Computed values

At the GGA-PBEsol level, trigonal GaNbZrC (P3m1) shows a unit cell volume of 243.7 Å³, a number of formula units Z of 4 and a volume per atom of 15.23 Å³.
According to HISS, cubic Ti4C3N (Pm-3m) has a unit-cell volume (8 atoms) of 77.51 Å³.
At the r2SCAN+rVV10 level, BiIrSe (R3) shows a volume of the unit cell (hexagonal axes, 36 atoms) of 757.8 Å³ and a volume per atom of 21.05 Å³.
At the r²SCAN level, tetragonal AlGa24Co11 (I4/mmm) shows a cell volume of 1076 Å³ and a number of formula units Z of 2.
According to PET-OMat-S (machine-learned potential), rhombohedral ZrMnO3 (R3c) (remark: not the ground state) has a unit cell volume (hexagonal axes, Z = 6) of 376.3 Å³ and a volume per atom of 12.54 Å³.
At the r²SCAN level, Pt3Cd2 (P4/m) shows a unit-cell volume (Z = 2) of 166.4 Å³ and a volume per atom of 16.64 Å³.
According to PET-MAD-S 1.6 (machine-learned potential), cubic ordered Mg0.75Cd0.25Te (P-43m) has a volume of the conventional unit cell of 272.5 Å³, a number of atoms in the cell of 8 and a volume per atom of 34.06 Å³.
At the r²SCAN level, B6C (R-3m) shows a volume of the conventional unit cell (hexagonal axes) of 324.7 Å³ and a number of atoms in the cell of 42.
According to GGA-PBEsol, tetragonal Ni4PdPtFe2 (P4/mmm) has a cell volume (Z = 1) of 94.99 Å³ and a volume per atom of 11.87 Å³.
At the r2SCAN+D3 level, BaHo2CuO5 (Pnma) shows a cell volume of 479.2 Å³ and a number of formula units Z of 4.
According to r²SCAN, cubic AuNb3 (Pm-3m) has a volume of the conventional unit cell of 70.72 Å³ and a number of formula units Z of 1.
According to GGA-PBEsol, orthorhombic In2NaBr3 (Immm) has a unit cell volume (12 atoms) of 379.1 Å³.
According to HSE12s, rhombohedral GaIn4As3Sb2 (R3m) has a unit cell volume (hexagonal axes) of 896.5 Å³ and a number of formula units Z of 3.
At the PW91 level, cubic Nb3Ta (Pm-3n) shows a unit-cell volume of 149.0 Å³, a number of formula units Z of 2 and a volume per atom of 18.63 Å³.
At the r²SCAN level, orthorhombic AuTa (Pmmn) shows a cell volume of 70.06 Å³ and a number of formula units Z of 2.
At the optB86b-vdW level, orthorhombic Ba13O12 (Immm) shows a cell volume V of 1104 Å³ and a number of formula units Z of 2.
According to r²SCAN, tetragonal Co2EuP2 (I4/mmm) has a cell volume V of 154.2 Å³ and a number of atoms in the cell of 10.
According to MACE-MPA-0 (machine-learned potential), orthorhombic Au3HgPt4Zr (Fmm2) has a cell volume V (36 atoms) of 623.7 Å³.
According to LDA, LaTlI (P-3m1) has a volume of the unit cell of 211.3 Å³ and a number of formula units Z of 2.
At the r2SCAN+rVV10 level, tetragonal IrLaCa2Sr (P4/mmm) shows a cell volume V of 182.5 Å³ and a number of atoms in the cell of 5.
At the MACE-MPA-0 (machine-learned potential) level, orthorhombic Ti2LaNaO6 (Amm2) shows a unit cell volume (Z = 2) of 239.7 Å³ and a volume per atom of 11.99 Å³.
According to PET-MAD-S 1.6 (machine-learned potential), Al2PAs (Pmc21) has a unit cell volume (8 atoms) of 173.9 Å³ and a volume per atom of 21.73 Å³.
At the GGA-PBEsol level, cubic ReO3 (Pm-3m) shows a volume of the unit cell of 52.61 Å³ and a number of atoms in the cell of 4.
According to r²SCAN, orthorhombic AgCrGe2 (Pmm2) has a volume of the unit cell (80 atoms) of 1540 Å³.